Computed values

crystal	space group	method	result
monoclinic C8H16N4O2	P2_1/c	r2SCAN + spin-orbit coupling	spin splitting ΔEVB 0.00 meV; spin-splitting parameter α of the valence band 0.00 eV Å; conduction-band spin splitting Δc 0.00 meV; spin-splitting parameter α of the conduction band 0.00 eV Å
triclinic C22H26N4O2S2	P-1	r2SCAN + spin-orbit coupling	spin splitting ΔEVB 0.00 meV; spin-splitting parameter α of the valence band 0.00 eV Å; conduction-band spin splitting Δc 0.00 meV; spin-splitting parameter α of the conduction band 0.00 eV Å
triclinic CsRbGeOSe2	P-1	r2SCAN + spin-orbit coupling	spin splitting ΔEVB 0.00 meV; spin-splitting parameter α of the valence band 0.00 eV Å; conduction-band spin splitting Δc 0.00 meV; spin-splitting parameter α of the conduction band 0.00 eV Å
orthorhombic Ba4AlNbO8	Cmmm	r2SCAN + spin-orbit coupling	spin splitting ΔEVB 0.00 meV; spin-splitting parameter α of the valence band 0.00 eV Å; conduction-band spin splitting Δc 0.00 meV; spin-splitting parameter α of the conduction band 0.00 eV Å
Cs3Ru2Cl9	P63/mmc	r2SCAN + spin-orbit coupling	spin splitting ΔEVB 0.00 meV; spin-splitting parameter α of the valence band 0.00 eV Å; conduction-band spin splitting Δc 0.00 meV; spin-splitting parameter α of the conduction band 0.00 eV Å
triclinic C12H16N2O5	P-1	r2SCAN + spin-orbit coupling	spin splitting ΔEVB 0.00 meV; spin-splitting parameter α of the valence band 0.00 eV Å; conduction-band spin splitting Δc 0.00 meV; spin-splitting parameter α of the conduction band 0.00 eV Å
Ti2ON2	P1	r2SCAN + spin-orbit coupling	spin splitting ΔEVB 3 meV; conduction-band spin splitting Δc 0.00 meV
monoclinic CaV2O6	C2/m	r2SCAN + spin-orbit coupling	spin splitting ΔEVB 0.00 meV; spin-splitting parameter α of the valence band 0.00 eV Å; conduction-band spin splitting Δc 0.00 meV; spin-splitting parameter α of the conduction band 0.00 eV Å
triclinic InSnICl2	P1	r2SCAN + spin-orbit coupling	spin splitting ΔEVB 170 meV; conduction-band spin splitting Δc 43 meV; spin-splitting parameter α of the conduction band 0.56 eV Å
Li2CdGeF8	Cmmm	r2SCAN + spin-orbit coupling	spin splitting ΔEVB 0.00 meV; spin-splitting parameter α of the valence band 0.00 eV Å; conduction-band spin splitting Δc 0.00 meV; spin-splitting parameter α of the conduction band 0.00 eV Å
rhombohedral Bi2Te3	R3m	r2SCAN + spin-orbit coupling	spin splitting ΔEVB 41 meV; spin-splitting parameter α of the valence band 0.67 eV Å; conduction-band spin splitting Δc 13 meV
triclinic C19H11NO3	P-1	r2SCAN + spin-orbit coupling	spin splitting ΔEVB 0.00 meV; spin-splitting parameter α of the valence band 0.00 eV Å; conduction-band spin splitting Δc 0.00 meV; spin-splitting parameter α of the conduction band 0.00 eV Å
tetragonal LiAlH4	I4_1/a	r2SCAN + spin-orbit coupling	spin splitting ΔEVB 0.00 meV; spin-splitting parameter α of the valence band 0.00 eV Å; conduction-band spin splitting Δc 0.00 meV; spin-splitting parameter α of the conduction band 0.00 eV Å
rhombohedral FrAtBr2	R-3m	r2SCAN + spin-orbit coupling	spin splitting ΔEVB 0.00 meV; spin-splitting parameter α of the valence band 0.00 eV Å; conduction-band spin splitting Δc 0.00 meV; spin-splitting parameter α of the conduction band 0.00 eV Å
hexagonal RbY2InSe4	P-6m2	r2SCAN + spin-orbit coupling	spin splitting ΔEVB 0.00 meV; conduction-band spin splitting Δc 0.00 meV
Hg3SiTe2F6	C2/m	r2SCAN + spin-orbit coupling	spin splitting ΔEVB 0.00 meV; spin-splitting parameter α of the valence band 0.00 eV Å; conduction-band spin splitting Δc 0.00 meV; spin-splitting parameter α of the conduction band 0.00 eV Å
orthorhombic Ca3TeO4Br2	Amm2	r2SCAN + spin-orbit coupling	spin splitting ΔEVB 17 meV; conduction-band spin splitting Δc 4 meV; spin-splitting parameter α of the conduction band 0.16 eV Å
rhombohedral Rb2Pb(CO3)2	R-3m	r2SCAN + spin-orbit coupling	spin splitting ΔEVB 0.00 meV; spin-splitting parameter α of the valence band 0.00 eV Å; conduction-band spin splitting Δc 0.00 meV; spin-splitting parameter α of the conduction band 0.00 eV Å
Cs2Zn5(HPO4)6·4H2O	P-1	r2SCAN + spin-orbit coupling	spin splitting ΔEVB 0.00 meV; spin-splitting parameter α of the valence band 0.00 eV Å; conduction-band spin splitting Δc 0.00 meV; spin-splitting parameter α of the conduction band 0.00 eV Å
Li2Ag4P6O18·2H2O	P-1	r2SCAN + spin-orbit coupling	spin splitting ΔEVB 0.00 meV; spin-splitting parameter α of the valence band 0.00 eV Å; conduction-band spin splitting Δc 0.00 meV; spin-splitting parameter α of the conduction band 0.00 eV Å
triclinic C26H42Si2	P-1	r2SCAN + spin-orbit coupling	spin splitting ΔEVB 0.00 meV; spin-splitting parameter α of the valence band 0.00 eV Å; conduction-band spin splitting Δc 0.00 meV; spin-splitting parameter α of the conduction band 0.00 eV Å
triclinic BiAuS2	P1	r2SCAN + spin-orbit coupling	spin splitting ΔEVB 190 meV; conduction-band spin splitting Δc 160 meV
trigonal LuAgTe2	P-3m1	r2SCAN + spin-orbit coupling	spin splitting ΔEVB 0.00 meV; spin-splitting parameter α of the valence band 0.00 eV Å; conduction-band spin splitting Δc 0.00 meV; spin-splitting parameter α of the conduction band 0.00 eV Å
orthorhombic Au4Br3Cl	Cmm2	r2SCAN + spin-orbit coupling	spin splitting ΔEVB 0.00 meV; conduction-band spin splitting Δc 0.00 meV; spin-splitting parameter α of the conduction band 0.13 eV Å
trigonal Cs2LiAlH6	P-3m1	r2SCAN + spin-orbit coupling	spin splitting ΔEVB 0.00 meV; spin-splitting parameter α of the valence band 0.00 eV Å; conduction-band spin splitting Δc 0.00 meV; spin-splitting parameter α of the conduction band 0.00 eV Å
SrHf7O15	P-1	r2SCAN + spin-orbit coupling	spin splitting ΔEVB 0.00 meV; spin-splitting parameter α of the valence band 0.00 eV Å; conduction-band spin splitting Δc 0.00 meV; spin-splitting parameter α of the conduction band 0.00 eV Å
Hg3BeTe4	I-42m	r2SCAN + spin-orbit coupling	spin splitting ΔEVB 2 meV; spin-splitting parameter α of the valence band 0.41 eV Å; conduction-band spin splitting Δc 2 meV; spin-splitting parameter α of the conduction band 0.51 eV Å
rhombohedral Ca2SeI2	R-3m	r2SCAN + spin-orbit coupling	spin splitting ΔEVB 0.00 meV; spin-splitting parameter α of the valence band 0.00 eV Å; conduction-band spin splitting Δc 0.00 meV; spin-splitting parameter α of the conduction band 0.00 eV Å
trigonal TiO2	P3_121	r2SCAN + spin-orbit coupling	spin splitting ΔEVB 0.00 meV; conduction-band spin splitting Δc 0.00 meV
monoclinic K2Tl2P2S6	C2/m	r2SCAN + spin-orbit coupling	spin splitting ΔEVB 0.00 meV; spin-splitting parameter α of the valence band 0.00 eV Å; conduction-band spin splitting Δc 0.00 meV; spin-splitting parameter α of the conduction band 0.00 eV Å
cotunnite-type PbBr2	-	r2SCAN + spin-orbit coupling	spin splitting ΔEVB 0.00 meV; spin-splitting parameter α of the valence band 0.00 eV Å; conduction-band spin splitting Δc 0.00 meV; spin-splitting parameter α of the conduction band 0.00 eV Å
triclinic BaAg2SnTeS3	P1	r2SCAN + spin-orbit coupling	spin splitting ΔEVB 0.00 meV; spin-splitting parameter α of the valence band 0.09 eV Å; conduction-band spin splitting Δc 6 meV; spin-splitting parameter α of the conduction band 0.23 eV Å